Simulation summary

We ran LDA on MoSi2-type Au2Al (+0.5% (001) biaxial strain) and found that its density of states within about 0.2 eV of the Fermi level is 0.233 states/eV per atom, its mean Fermi velocity is 11.76 10⁵ m/s, its energy relative to the unstrained cell is 0.433 meV/atom and its mean in-plane stress, positive in tension is 0.819 GPa.